{"formula": "tetragonal GaInAuAgTe4", "sg": "I-4", "case": "temperature: 300", "xc": "Boltzmann equation in PET-OMat, on a structure that the potential relaxed and DFT didn't", "mean width of the phonons, as a share of their frequency, at 300 K by the Boltzmann equation in a learned potential [%]": 9.69}
{"formula": "tetragonal Ni4P3O12", "sg": "I-42d", "case": "temperature: 300, grain: 20", "xc": "Boltzmann equation in PET-OMat, on a structure that the potential relaxed and DFT didn't", "mean width of the phonons, as a share of their frequency, at 300 K by the Boltzmann equation in a learned potential [%]": 1.85, "share of the lattice thermal conductivity that is tunnelling between modes at 300 K by the Boltzmann equation in a learned potential [%]": 12.66, "share of the heat-carrying phonons' scattering that is by four-phonon collisions at 300 K by the Boltzmann equation in a learned potential [%]": 3.3, "free path beyond which half of the heat is carried at 300 K by the Boltzmann equation in a learned potential [nm]": 24.7}
{"formula": "Ba5Pa3O12", "sg": "P21/c", "case": "temperature: 300, grain: 20", "xc": "Boltzmann equation in PET-OMat, on a structure that the potential relaxed and DFT didn't", "mean width of the phonons, as a share of their frequency, at 300 K by the Boltzmann equation in a learned potential [%]": 7.03, "share of the lattice thermal conductivity that is tunnelling between modes at 300 K by the Boltzmann equation in a learned potential [%]": 44.71, "share of the heat-carrying phonons' scattering that is by four-phonon collisions at 300 K by the Boltzmann equation in a learned potential [%]": 15.7, "free path beyond which half of the heat is carried at 300 K by the Boltzmann equation in a learned potential [nm]": 12.5}
{"formula": "triclinic MoVCrO7", "sg": "P-1", "case": "temperature: 300, grain: 50", "xc": "Boltzmann equation in PET-OMat, on a structure that the potential relaxed and DFT didn't", "mean width of the phonons, as a share of their frequency, at 300 K by the Boltzmann equation in a learned potential [%]": 2.40, "share of the lattice thermal conductivity that is tunnelling between modes at 300 K by the Boltzmann equation in a learned potential [%]": 13.03, "share of the heat-carrying phonons' scattering that is by four-phonon collisions at 300 K by the Boltzmann equation in a learned potential [%]": 19.4, "free path beyond which half of the heat is carried at 300 K by the Boltzmann equation in a learned potential [nm]": 14.3}